First-principles data

formula  symmetry  theory  result
CO₄Sn  C2  LDA  conventional cell volume (Z = 4) 383.3 Å³
potassium sodium titanium fluoride (K₂NaTiF₆)  Fm-3m  PBE  conventional cell volume (Z = 4) 620.0 Å³
TiFe2Si  Fm-3m  PET-OMat-S (machine-learned potential)  conventional cell volume (16 atoms) 183.8 Å³
calcium gold fluoride (CaAu₂F₈)  I4/m  r²SCAN  conventional cell volume (Z = 2) 340.3 Å³; volume per atom 15.47 Å³
Li2P3  C2/m  PBE  conventional cell volume (Z = 4) 381.2 Å³
Y4Ni2Ru2Ga  Cm  r²SCAN  conventional cell volume (Z = 2) 359.9 Å³
cesium gold bromide (Cs₄AuBr₃)  Cmmm  PET-OMat-S (machine-learned potential)  conventional cell volume 812.8 Å³; number of formula units Z 2
Li2BiNbO6  R3  revPBE  conventional cell volume (hexagonal axes, 30 atoms) 359.4 Å³; volume per atom 11.98 Å³